Calculated properties

We ran r2SCAN on Ba2TaO5(100) (Pnma) (terminated by BaO2 over O, Ta and Ba, from the bulk band edges) and found that its surface electron affinity is 4.6 eV.
We ran r2SCAN on the (100) surface of Sr4Hf3SnO12 (P-1) (ending in 2 O over O and Sr2HfSn, from the bulk band edges) and found that its surface electron affinity is 1.6 eV.
When zinc hexafluorogermanate(01-12) (R-3) (terminated by F over 2 F, from the bulk band edges) is calculated with r2SCAN, the surface electron affinity is 5.2 eV.
We ran r2SCAN on yttrium thiophosphate(101) (I41/acd) (terminated by 3 S over Y2S2 and 2 S, from the bulk band edges) and found that its surface electron affinity is 3.7 eV.
We ran HISS on SrHN(110) (I4mm) (13.2 Å film) and found that its surface electron affinity is 0.9 eV.
We ran r2SCAN on BaAg2SnS4(001) (I222) (terminated by Ag over 2 S, from the bulk band edges) and found that its surface electron affinity is 4.0 eV.
When the (11-23) surface of TbFe3(BO3)4 (R32) (ending in half a plane of O over half a plane of Fe, B, 2 O, 2 O (out of 3 O), half a plane of B, Fe, 2 O, 2 O, B (out of BO) and 2 Fe, from the bulk band edges) is calculated with r2SCAN+U (remark: 4f levels left out), the surface electron affinity is 4.5 eV.
When Mg2CdS3(132) (Fdd2) (terminated by Mg2CdS3 over Mg2CdS3, from the bulk band edges) is calculated with r2SCAN, the surface electron affinity is 3.6 eV.
When GdCu3Fe4O12(100) (Im-3) (terminated by half a plane of O over half a plane of Fe, half a plane of O and 2 O, from the bulk band edges) is calculated with HSE06, the surface electron affinity is 4.9 eV.
We ran LDA on wurtzite boron phosphide(10-10) (P63mc) (8.3 Å film) and found that its surface electron affinity is 4.7 eV.
When aluminum niobate(111) (P2/c) (terminated by O over O and O, from the bulk band edges) is calculated with r2SCAN, the surface electron affinity is 4.0 eV.
We ran r2SCAN on the (10-1) surface of Ag3PO4 (C2/c) (ending in half a plane of Ag over O, from the bulk band edges) and found that its surface electron affinity is 4.4 eV.